Simulation summary

With HSE, we obtain for Fr2RbMnO4 (Imm2, no. 44) a maximum magnitude of the atomic-sphere moment μ(Mn) of 1.58 μ_B.

Calculations on K3FeV2O8 (P-3m1, no. 164) with HSE yield a maximum magnitude of the atomic-sphere moment μ(Fe) of 4.09 μ_B.